First-principles data

[r²SCAN+rVV10] K3La2USe6 (space group C2/m): energy separation to the next valence band of the same spin = 0.00 eV
[r2SCAN] Ca5MnN5 (space group Pbcm): energy separation to the next valence band of the same spin = 0.00 eV